Computed values

* PdTbZn (space group P-62m): r2SCAN meta-GGA unscreened intraband plasma energy 3.83 eV, unscreened plasma energy (minimum over polarisation directions) 3.28 eV, lowest plasmon energy 12.77 eV, quasi-static Q_LSPR (−ε1/ε2) at 633 nm 0.52, opaque-surface solar absorptance α_sol 37 %, daylight transmittance of a 10 nm film 34 %
* C₁₀H₁₀Cl₄MnN₂ (space group C2/c): r2SCAN+rVV10 average on-site harmonic force constant for nitrogen 884 N/m, average on-site harmonic force constant for hydrogen 234 N/m, average on-site harmonic force constant for manganese 79 N/m, average on-site harmonic force constant for carbon 817 N/m, average on-site harmonic force constant for chlorine 50 N/m
* Ti2AlC MAX phase (space group P63/mmc), (10-10) surface, ending in Ti2Al over 2 C: r2SCAN meta-GGA azimuthally averaged tensile surface stress 2.7 N/m
* CdSiN2 (space group I-42d), electrons: r2SCAN+SOC Seebeck coefficient (1e+18 cm⁻³ doping, 900 K) -494 uV/K, Seebeck coefficient (1e+19 cm⁻³ doping, 900 K) -298 uV/K, Seebeck coefficient (1e+20 cm⁻³ doping, 900 K) -127 uV/K
* AgMgRhY (space group F-43m): r2SCAN meta-GGA calculated energy gap 0.00 eV
* CsH₂AsO₄ (cesium dihydrogen arsenate) (space group Fdd2): r2SCAN meta-GGA (remark: signs depend on the cell's orientation) second-order nonlinear coefficient d31 -0.78 pm/V, second-order nonlinear coefficient d32 0.27 pm/V, second-order nonlinear coefficient d33 -0.20 pm/V
* AsFeMn₂ (space group F-43m): PBEsol+SOC density of states N(E) averaged over approximately EF ± 0.2 eV 0.778 states/eV per atom, maximum local spin moment 2.620 Bohr magnetons, largest magnitude of the atomic orbital moment μL 0.015 Bohr magnetons
* AlNi₄Th(110) slab (space group Cmmm), non-spin-polarized: r2SCAN meta-GGA surface energy γ 1.86 J/m^2